DFT results

Q: What does r²SCAN+rVV10 give for BaYBr₅ in C2/c, No. 15?
A: The m_h at 18° to [100] is 1.8 m0, the m*_h,b is 9.4 m0 and the hole effective mass at 18° from the normal to the ab plane is 9.6 m0.

Task: estimate the r²SCAN result for Sr₂CePtO₆ in P2₁/c, No. 14.
Answer: hole effective mass at 3° from the normal to the ab plane 2.2 m0, m*_h,b 2.7 m0 and m_h at 3° to [100] 2.9 m0

Task: estimate the r²SCAN result for Na₄MnNp₃N₈ in P1̄, No. 2.
Answer: effective mass of holes at an angle of 2° to [101] 0.42 m0, effective mass of holes at an angle of 15° to [111̄] 7.7 m0 and effective mass of holes at an angle of 17° to [011] 17 m0

Q: What does r²SCAN give for Ca(O2)Br in C2/m?
A: The hole effective mass along the c axis is 0.79 m0 and the m*_h,b is 37 m0.

Task: estimate the r²SCAN result for LaPO₄ in Pnma, No. 62.
Answer: m*_h,b 1.3 m0, hole effective mass along the c axis 1.5 m0 and hole mass along the a-axis 18 m0

Task: estimate the r²SCAN result for LaSe₂F in P1̄, No. 2.
Answer: m_h at 5° to [100] 0.88 m0, hole effective mass at 14° from the normal to the ac plane 2.4 m0 and hole eff. mass (14° from c) 5.5 m0

Q: What does r²SCAN+rVV10 give for CsK2Ca2Cl7 in I4/mmm?
A: The in-plane (ab) hole effective mass is 5.6 m0 and the hole effective mass along the c axis is 6.1 m0.

Q: What does r²SCAN+rVV10 give for Rb₂NaCaBr₅ in Cmc2₁, No. 36?
A: The hole mass along the a-axis is 6.3 m0 and the hole effective mass along the c axis is 24 m0.